Simulation summary

Al3Cu2Hf2 (space group No. 63) by r²SCAN -> theoretical E_gap 0.00 eV